| formula | functional | remark | result |
|---|---|---|---|
| C49 ZrSi<sub>2</sub> (021)/rhombohedral BiI<sub>3</sub> (01-12) | r2SCAN+rVV10 with HSE06 band edges | this method failed a lab check: a barrier's change between two metals on one substrate | electron barrier 0.305 eV; hole barrier 1.70 eV |
| Rh(001) on Ga2O3(100) (β-gallia structure) | r2SCAN+rVV10 with HSE06 band edges | - | electron barrier 0.65 eV |
| PtS<sub>2</sub> monolayer on a PdBi<sub>2</sub> electrode | r2SCAN+rVV10 with HSE06 band edges | this method failed a lab check: a barrier's change between two contacts, against spectra | electron barrier 0.61 eV; hole barrier 2.04 eV |
| Cr (110) deposited on MgTiO<sub>3</sub> (10−14) | r2SCAN+rVV10 with HSE06 band edges | - | electron barrier 0.99 eV |
| Fd-3m Bi2Ir2O7(100) on Pbca HfO2(010) | r2SCAN+rVV10 with HSE06 band edges | this method failed a lab check: a barrier's change between two metals on one substrate | electron barrier 3.59 eV; hole barrier 2.42 eV |
| tetragonal Ta<sub>5</sub>Si<sub>3</sub> (110)/monoclinic In<sub>6</sub>S<sub>7</sub> (001) | r2SCAN+rVV10 with HSE06 band edges | this method failed a lab check: a barrier's change between two metals on one substrate | electron barrier 0.0511 eV; hole barrier 0.654 eV |
| hexagonal Be (10-10)/hexagonal Mg<sub>3</sub>BN<sub>3</sub> (10-10) | r2SCAN+rVV10 with HSE06 band edges | this method failed a lab check: a barrier's change between two metals on one substrate | electron barrier 0.647 eV; hole barrier 1.93 eV |
| W2B on β-Ga2O3(001) | r2SCAN with HSE06 band edges | this method failed its lab check | electron barrier 0.21 eV; hole barrier 3.98 eV |
| P6/mmm VB2(10-11) on P63/mmc Li3As(10-10) | r2SCAN+rVV10 with HSE06 band edges | this method failed a lab check: a barrier's change between two metals on one substrate | electron barrier -0.04 eV; hole barrier 1.12 eV |
| tetragonal Ti<sub>5</sub>Si<sub>4</sub> (001)/rock-salt SrPo (100) | r2SCAN+rVV10 with HSE06 band edges | this method failed a lab check: a barrier's change between two metals on one substrate | electron barrier 0.82 eV |
| cubic FeNi<sub>3</sub> (100)/CsCl-type TlCl (100) | r2SCAN+rVV10 with HSE06 band edges | this method failed a lab check: a barrier's change between two metals on one substrate | electron barrier 0.75 eV; hole barrier 1.52 eV |
| WSi<sub>2</sub>N<sub>4</sub> monolayer on an Ag (100) electrode | r2SCAN+rVV10 with HSE06 band edges | this method failed a lab check: a barrier's change between two contacts, against spectra | electron barrier 0.642 eV; hole barrier 2.052 eV |
| Au(001) on Li2SiO3(100) (lithium metasilicate structure) | r2SCAN+rVV10 with HSE06 band edges | - | electron barrier 4.34 eV |
| Pb (111) deposited on rutile-structured TiO<sub>2</sub> (101) | r2SCAN+rVV10 with HSE06 band edges | - | electron barrier 0.40 eV |
| a-TaYO<sub>4</sub> on a GaN substrate | r2SCAN with hybrid band edges | a learned potential made the glass; this method failed a lab check: barrier for electrons | electron barrier 1.625 eV |
| Fm-3m Rh(111) on Pnma SrV2O6(001) | r2SCAN+rVV10 with HSE06 band edges | this method failed a lab check: a barrier's change between two metals on one substrate | electron barrier 0.57 eV; hole barrier 3.63 eV |